First-principles data

hybrid DFT (HSE06) predicts that yttrium zinc phosphide (YZn3P3) (P63/mmc, hexagonal) has a conventional cell volume (14 atoms) of 274.3 Å³.
DFT-PBEsol gives Ga2AlBP4 (P-42m, tetragonal) a conventional cell volume (Z = 1) of 142.2 Å³.
MACE-MPA-0 (machine-learned potential) predicts that TiNi2Si2 (I4/mmm) has a conventional cell volume of 131.2 Å³ and a number of atoms in the cell of 10.
SevenNet-0+D3(BJ) (machine-learned potential) predicts that YScCu2O2Te2 (P4mm, tetragonal) has a conventional cell volume (Z = 1) of 138.5 Å³ and a volume per atom of 17.31 Å³.
MACE-MPA-0 (machine-learned potential) predicts that PtRu5 intermetallic (P-3m1, trigonal) has a conventional cell volume (Z = 1) of 85.77 Å³ and a volume per atom of 14.30 Å³.
DFT-PBE gives Sr2RhSbO6 (P21/c) a conventional cell volume (20 atoms) of 260.4 Å³.
DFT (r2SCAN) gives MgLa3Al (Cmcm) a conventional cell volume (Z = 4) of 612.7 Å³.
MACE-MPA-0 (machine-learned potential) gives La4NP2Sb (Cmcm, orthorhombic) a conventional cell volume (32 atoms) of 907.0 Å³.
DFT (r2SCAN) predicts that magnesium tin silicide (Mg14SnSi) (P-6m2, hexagonal) has a conventional cell volume of 347.8 Å³ and a number of atoms in the cell of 16.
GFN1-xTB (tight binding) gives Ga4As3P (P-43m, cubic) a conventional cell volume (8 atoms) of 188.7 Å³ and a volume per atom of 23.59 Å³.
r2SCAN+rVV10 gives InNbO4 (P21212) a conventional cell volume (12 atoms) of 144.5 Å³.
DFT (r2SCAN) predicts that AgCuIn2TeS3 (Cm) has a conventional cell volume (Z = 2) of 397.1 Å³ and a volume per atom of 24.82 Å³.
PET-OMAD-S (machine-learned potential) predicts that titanium bismuth antimonide (Ti2BiSb3) (Fmm2, orthorhombic) has a conventional cell volume (24 atoms) of 519.7 Å³.
DFT-PBE predicts that Al3Ni intermetallic (Pm-3m, cubic) has a conventional cell volume of 56.90 Å³ and a number of formula units Z of 1.
PET-MAD-S 1.6+D3(BJ) (machine-learned potential) gives sodium yttrium tetrafluoride (R-3m, rhombohedral) a conventional cell volume (hexagonal axes, Z = 3) of 244.9 Å³.
LAK gives BaMg4La intermetallic (F-43m, cubic) a conventional cell volume of 759.1 Å³ and a number of formula units Z of 4.